Ca$_3$K$_2$Si$_3$O$_{10}$ [C2/c]
functional: r²SCAN
energy above hull: 0.0 meV/atom
cohesive energy: 5.86 eV/atom
density: 3.10 g/cm³

KScSe4 [P4/nbm]
functional: r2SCAN+rVV10
electrons per atom (filled shells, K 3p): 6.0
band centre from the valence band top (filled shells, K 3p): -14.50 eV
electrons per atom (filled shells, Sc 3d): 1.7
electrons per atom (filled shells, Se 4p): 4.5
band centre from the valence band top (filled shells, Se 4p): -3.58 eV

C$_8$H$_{10}$N$_2$O$_3$ [Cc]
functional: rVV10
theoretical smallest direct gap: 2.540 eV

MgHg4STe4 [I-4m2]
functional: GGA-PBEsol
bulk modulus: 43 GPa